First-principles data

r²SCAN with HSE06 band edges gives Si on B's site in Ba2Ca(BO3)2 (space group C2/m) a unpaired electrons (charge +1) of 0.00, a unpaired electrons (charge 0) of 1 and a unpaired electrons (charge -1) of 0.00.
r²SCAN with HSE06 band edges gives Sr on Ba's site in Ba3SrO4 (space group Cmmm) (site 4f at 0.25 0.25 0.5) (remark: Its formation energy is below zero at every Fermi level, so either the crystal takes up this defect in bulk, or a competing phase that would limit it isn't listed) a unpaired electrons (charge +1) of 1 and a unpaired electrons (charge 0) of 0.00.
r²SCAN with HSE06 band edges predicts that Mg on Al's site in Sr6Y2Al4O15 (space group C2) (site 4c at 0.19 0.05 0.76) has a unpaired electrons (charge +1) of 0.00, a unpaired electrons (charge 0) of 1 and a unpaired electrons (charge -1) of 0.00.
r²SCAN with HSE06 band edges predicts that La on Ca's site in Ca3WO6 (space group P21/c) (site 4e at 0.23 0.06 0.74) (remark: further charges may be stable) has a unpaired electrons (charge +1) of 0.00 and a unpaired electrons (charge 0) of 1.
r²SCAN with HSE06 band edges predicts that a vacancy on the O sublattice (V_O) in baddeleyite-type NbON (remark: further charges may be stable) has a unpaired electrons (charge +2) of 0.00, a unpaired electrons (charge +1) of 1 and a unpaired electrons (charge 0) of 0.00.
r²SCAN with HSE06 band edges gives interstitial H in Lu2WO6 (space group P212121) a unpaired electrons (charge +1) of 0.00, a unpaired electrons (charge 0) of 1 and a unpaired electrons (charge -1) of 0.00.
r²SCAN+rVV10 with HSE06 band edges gives an Y-on-Cu antisite (Y_Cu) in YCuTe2 (space group P3m1) (remark: further charges may be stable) a unpaired electrons (charge +2) of 0.00 and a unpaired electrons (charge +1) of 1.
r²SCAN+rVV10 with HSE06 band edges gives P on Se's site in As2Se3 (space group P-1) (site 2i at 0.23 0.38 0.24) a unpaired electrons (charge +1) of 0.00, a unpaired electrons (charge 0) of 1 and a unpaired electrons (charge -1) of 0.00.